Simulation summary

Q: What does PBEsol+DMFT give for a (100)-cut slab of NbFe4B2 (slab thickness of about 8 Å, indexed in the ordered cell, Fe atoms nearest the surface replaced with Os)?
A: The electronic specific-heat coefficient γ is 24.808 mJ/(mol K²).

Task: estimate the PBEsol+DMFT result for tetragonal MoNbAl2 (P4/mmm, No. 123).
Answer: electronic specific-heat coefficient γ 7.192 mJ/(mol K²)